First-principles data

- GeAsSe (#52), electrons: HSE06 + SOC Seebeck coefficient at 900 K and a carrier concentration of 1e+18 cm⁻³ -696 μV K⁻¹, Seebeck coefficient at 900 K and a carrier concentration of 1e+19 cm⁻³ -498 μV K⁻¹, Seebeck coefficient at 900 K and a carrier concentration of 1e+20 cm⁻³ -302 μV K⁻¹, Seebeck coefficient at 900 K and a carrier concentration of 1e+21 cm⁻³ -116 μV K⁻¹
- HfSi2O6 (#15): r²SCAN ε_inf 2.93, ionic permittivity 4.14, index of refraction (n) 1.71, birefringence Δn 0.047, normal-incidence reflectance below the band gap 0.069, electronic dipole polarizability 10.6 Å³ per formula unit
- Rb2KPbF8 (#10): r²SCAN magnetization 0.050 T
- CaIrO3-type MgGeO3, H interstitial (H_i), defect formation energy minimized over growth conditions: r2SCAN with HSE06 band edges (remark: further charges may be stable) defect formation energy at mid-gap 0.60 eV
- H8N2ClF (#216), under an applied pressure of 2.5 GPa: HSE06+BSE lowest direct exciton binding energy 0.960 eV, energy of the first bright exciton 6.565 eV, refractive index at λ = 589 nm from the Bethe–Salpeter equation 1.690
- MgMnCu4Al2 (#141): r²SCAN manganese 3d occupation number per atom 5.6, band center ε_3d − EF of occupied Mn states -3.13 eV, copper 3d occupation number per atom 9.8, band center ε_3d − EF of occupied Cu states -3.73 eV, aluminum 3p occupation number per atom 3.1, band center ε_3p − EF of occupied Al states -3.57 eV
- marinite Li2Mn(SO4)2: r2SCAN+U shifted to the HSE06 gap absorption threshold for vertical transitions at α = 1 μm⁻¹ 6.55 eV, calculated absorption onset relative to the band gap 0.18 eV, absorption threshold for vertical transitions at α = 10 μm⁻¹ 8.05 eV, direct optical absorption coefficient α at λ = 589 nm 0.00 per μm, ideal PCE at 0.5 μm absorber thickness (direct transitions only) 0.0 %
- Y3CrO6 (#148), temperature: 300, grain: 20: Boltzmann equation in r2SCAN (remark: without scattering by spins) orientation-averaged phonon thermal conductivity at 300 K from r²SCAN Boltzmann transport calculations 13.07 W/(m K), minimum over directions of the lattice thermal conductivity κl at 300 K from r2SCAN Boltzmann transport 11.42 W/(m K), anisotropy factor κ_lat(max)/κ_lat(min) at T = 300 K from the BTE with the r2SCAN meta-GGA 1.22, r²SCAN κl,avg at T = 300 K and grain size d = 20 nm 3.61 W/(m K)
- LuCuIn (#189): r²SCAN interband imaginary permittivity ε″ at 3 eV 13, interband imaginary permittivity ε″ at 5 eV 6.0
- Na2UO2Se2 (#12): r²SCAN specific heat at constant volume at 298 K 0.330 J g⁻¹ K⁻¹
- HgBeTe2 (#26): r2SCAN+rVV10 Hg phonon band center 64 cm-1, Be phonon band center 404 cm-1, Te phonon band center 113 cm-1
- Cs2Sc2TiSe6 (#12): r2SCAN+rVV10 abs(CQ) for Sc 0.977 MHz, highest-frequency Sc NQR line 0.204 MHz, Vzz at the Ti nucleus -0.64 ×10²¹ V/m², Ti-site field-gradient asymmetry parameter 0.17, abs(CQ) for Ti 3.84 MHz, highest-frequency Ti NQR line 0.821 MHz
- Tl5Mg3Br12 (#189): r2SCAN+rVV10 average Bader volume of Tl 28.6 Å^3, average Bader volume of Mg 6.1 Å^3, average Bader volume of Br 35.5 Å^3
- CuCr4TiSe8 (F-43m): r²SCAN N(EF) 0.40 per eV per atom
- NiClF3 (#1): r2SCAN+U+rVV10 shifted to the HSE06 gap calculated absorption onset relative to the band gap 0.04 eV, absorption threshold for vertical transitions at α = 10 μm⁻¹ 1.07 eV, ideal PCE at 0.5 μm absorber thickness (direct transitions only) 30.5 %
- URh2B2C (#139): r²SCAN Vzz at the Rh nucleus 16.0 ×10²¹ V/m², Rh-site field-gradient asymmetry parameter 0.04, Vzz at the B nucleus -1.28 ×10²¹ V/m², B-site field-gradient asymmetry parameter 0.02, abs(CQ) for B 1.25 MHz, highest-frequency B NQR line 0.626 MHz